DFT results

With GGA-PBEsol, we obtain for B₄Al₃NAs₆ (R3m) a unit cell volume (hexagonal axes) of 684.6 Å³, a number of formula units Z of 3 and a volume per atom of 16.30 Å³.